DFT results

## Pd12Cu5Au (C2/m)
r2SCAN meta-GGA results
electron occupation of the 4d subshell per palladium atom: 9.4
Pd 4d-band center vs. E_F (occupied states): -2.45 eV
electron occupation of the 3d subshell per copper atom: 9.8
Cu 3d-band center vs. E_F (occupied states): -1.97 eV
electron occupation of the 5d subshell per gold atom: 9.7
Au 5d-band center vs. E_F (occupied states): -4.32 eV

## VSeTe (P-3m1)
HSE06+D3(BJ) results
density of states N(E) averaged over approximately E_F ± 0.4 eV: 0.162 states/eV per atom
spin polarization around the Fermi energy: 0.37 %
highest spin moment of any atom: 1.444 μ_B

## Pt3Hf2Sc (P4/mmm)
PET-OMAD-S (machine-learned potential) results
incompressibility: 147 GPa

## CuSr2O2ClBr (I4mm)
AM05 results
cell volume per atom: 19 Å^3/atom

## thorium oxide sulfide (P4/nmm), calculated at 300 K
r2SCAN meta-GGA results
κ_L,a: 12 W/(m·K)
κ_lat (b axis): 12 W/(m·K)
κ_L along c: 6.8 W/(m·K)

## AgGa2AsSe2 (I-4m2), Ni on Ga's site
r2SCAN+rVV10 with HSE06 band edges results
0–0 transition energy for electron capture starting from charge state 0: 0.55 eV
E_rel (e⁻ capture at q = 0): 0.14 eV
average vibrational quantum for electron capture by a centre of charge 0: 22 meV
Huang–Rhys factor (lower bound) for electron capture in the 0 charge state: 6.5
classical energy barrier to non-radiative electron capture by the defect in charge state 0: 0.30 eV
emission peak energy for radiative electron capture in charge state 0: 0.41 eV

## Ni4Ca2SrBaSi4 (I4mm)
DFT (PBEsol) results
cell volume per atom: 21 Å^3/atom

## AlRbBr6 (P1)
r2SCAN+rVV10 results
electron effective mass along an axis tilted 25 degrees from [10−1]: 0.53 m₀

## IrPt5Ge2Si (Amm2)
DFT (PBEsol) results
minimum optical phonon frequency ω_min at the Γ point (imaginary modes negative): 55.26 cm⁻¹
dimensionless electron–phonon coupling λ_el-ph: 0.423
300 K electron mean free path: 5.970 nm

## Bi3O10P2 (P-1)
HSE06 hybrid DFT results
max abs(m) in O atomic spheres: 0.12 μ_B

## RaK3I4 (P63/mmc)
r2SCAN+rVV10 results
Bader volume averaged over K sites: 22.6 Å³
Bader volume averaged over Ra sites: 44.5 Å³
Bader volume averaged over I sites: 59.6 Å³

## Rh3MgB (P63/mmc)
r2SCAN meta-GGA results
theoretical electronic band gap: 0.0 eV

## Sn4HgSeTe4 (I4mm)
HSE06 hybrid DFT results
theoretical electronic band gap: 0.0 eV

## BiPd15Sc4 (P4/mmm)
r2SCAN meta-GGA results
N(E_F) including spin-orbit coupling: 0.46 per eV per atom

## BaZnGa2Si (Imm2)
r2SCAN meta-GGA results
DOS at E_F: 0.20 per eV per atom

## Ba2Pd4Ga3Si (P-4m2)
r2SCAN meta-GGA results
R at λ = 450 nm: 50 %
R at λ = 550 nm: 66 %
R at λ = 633 nm: 69 %
R at λ = 650 nm: 70 %

## crystalline trinickel aluminide electrode on a-ZrO2, interfacial oxygen 4.5 nm⁻²
r2SCAN meta-GGA results
remark: a learned potential made the glass; this method failed its lab check
effective workfunction Φ_eff: 4.450 eV

## AgLiC2 (P-6m2)
r2SCAN meta-GGA results
electron occupation of the 4d subshell per silver atom: 9.7
silver 4d band centre (filled states only, valence band top at zero): -3.00 eV
electron occupation of the 2p subshell per carbon atom: 3.3
carbon 2p band centre (filled states only, valence band top at zero): -2.92 eV

## BaAl2O4 (Ama2), at 300 K
r2SCAN meta-GGA results
size of cubic forces relative to harmonic forces in per cent for classical thermal motion: 15

## PdTlF6 (P-1)
r2SCAN meta-GGA results
theoretical minimum direct energy gap: 0.84 eV
theoretical band gap including spin-orbit coupling: 0.83 eV

## C6H16Cl2N12O (Cmc21)
r2SCAN+rVV10 results
E above hull: 20 meV/atom
atomisation energy per atom: 4.36 eV atom⁻¹
D_calc: 1.67 g/cm^3

## MgCaBaAs2 (Cmc21)
r2SCAN and r2SCAN+rVV10 results
remark: signs depend on the cell's orientation
Pockels tensor component r33: 3.65 pm/V
Pockels tensor component r23: -1.03 pm/V
Pockels tensor component r42: -1.01 pm/V
Pockels tensor component r13: -0.52 pm/V
Pockels tensor component r51: 0.24 pm/V

## beta-tellurium(VI) oxide, Cl_O defect
r2SCAN with HSE06 band edges results
remark: further charges may be stable
(+1/0) thermodynamic transition level above the valence band edge: 2.88 eV
(+1/0) thermodynamic transition level below the conduction band edge: 0.05 eV

## Ni2Hf4S (C2/m)
r2SCAN meta-GGA results
width of the hyperbolic frequency range: 0.00 eV
mean imaginary part of the interband dielectric function from 800 to 2500 nm: 35